Computed values

Q: What does GFN1-xTB (tight binding) give for Sn4Si3C [P3m1]?
A: The unit cell volume is 186.9 Å³, the number of formula units Z is 1 and the volume per atom is 23.36 Å³.

Task: estimate the r²SCAN result for ReLi₅O₆ [C2/m, no. 12].
Answer: unit cell volume 205.0 Å³ and number of atoms in the cell 24

Task: estimate the r²SCAN result for IrCu7Zn3 [Cm].
Answer: unit cell volume (22 atoms) 280.9 Å³

Q: What does MACE-MPA-0 (machine-learned potential) give for C49 HfSi₂?
A: The unit cell volume is 193.5 Å³ and the number of atoms in the cell is 12.

Task: estimate the PW91 result for rock-salt InN [Fm3̄m, no. 225].
Answer: unit cell volume 103.7 Å³, number of atoms in the cell 8 and volume per atom 12.96 Å³

Q: What does r²SCAN give for Hf₂N₂Se [P3̄m1, no. 164]?
A: The unit cell volume is 74.30 Å³, the number of formula units Z is 1 and the volume per atom is 14.86 Å³.

Task: estimate the LDA result for α-Ti.
Answer: unit cell volume 32.18 Å³, number of atoms in the cell 2 and volume per atom 16.09 Å³

Task: estimate the PBE result for Zn₃MgO₄ [Pm, no. 6].
Answer: unit cell volume (8 atoms) 98.32 Å³

Task: estimate the PBEsol result for LuScGa6N8 [C2/m].
Answer: unit cell volume (32 atoms) 328.6 Å³

Task: estimate the HSE06 result for AlNb₂N [P6₃/mmc, no. 194].
Answer: unit cell volume (8 atoms) 109.9 Å³

Q: What does optB86b-vdW give for TlH₂PO₄ [P1, no. 1]?
A: The unit cell volume is 108.1 Å³, the number of atoms in the cell is 8 and the volume per atom is 13.51 Å³.

Task: estimate the r²SCAN result for ZrTi2MoGe2 [P4mm].
Answer: unit cell volume (Z = 1) 99.88 Å³ and volume per atom 16.65 Å³

Task: estimate the r²SCAN result for SnAlMg₆ [Amm2, no. 38].
Answer: unit cell volume (16 atoms) 346.7 Å³ and volume per atom 21.67 Å³

Q: What does PET-OMat-S (machine-learned potential) give for TiZr₂HfO₈ [I4̄2m, no. 121]?
A: The unit cell volume is 269.2 Å³ and the number of atoms in the cell is 24.

Q: What does B3LYP give for α-NiS [P6₃/mmc, no. 194]?
A: The unit cell volume (4 atoms) is 60.96 Å³.

Task: estimate the PBE result for Na₂SiO₃ [Cmc2₁, no. 36].
Answer: unit cell volume 319.1 Å³ and number of formula units Z 4